Simulation summary

orthorhombic Rh2Sb (Pnma, #62)
functional: PET-OMat-S (machine-learned potential)
cell volume V (12 atoms): 196.8 Å³
volume per atom: 16.40 Å³